Calculated properties

formula  symmetry  case  theory  result
KCdSb  P4/nmm  temperature: 600  PET-MAD, anharmonic (SCPH), on a structure that the potential relaxed and DFT didn't  vibrational entropy at 600 K from SCPH with a machine-learning potential 192.3 J/(mol K); SCPH stabilisation temperature with a machine-learned force field 0.0 K; degree of anharmonicity σ at 600 K from SCPH with a machine-learning interatomic potential, neglecting zero-point vibrations 0.41
NaAgTe  Pnma  temperature: 600  PET-OMAD, anharmonic (SCPH), on a structure that the potential relaxed and DFT didn't  vibrational entropy at 600 K from SCPH with a machine-learning potential 188.7 J/(mol K); SCPH stabilisation temperature with a machine-learned force field 0.0 K
Au2HgAs2  Cmcm  temperature: 600  PET-OMAD, anharmonic (SCPH), on a structure that the potential relaxed and DFT didn't  vibrational entropy at 600 K from SCPH with a machine-learning potential 322.0 J/(mol K)